{"formula": "ScTc₂SiC", "sg": "Cmcm", "case": "partner: GaN(10-10)", "xc": "r2SCAN+rVV10 with HSE06's edges", "ΦBn at the GaN(101̄0) interface (r2SCAN+rVV10, HSE06 band edges) [eV]": 1.89, "hole Schottky barrier in contact with GaN(101̄0) from r2SCAN+rVV10 using HSE06 band edges [eV]": 1.35}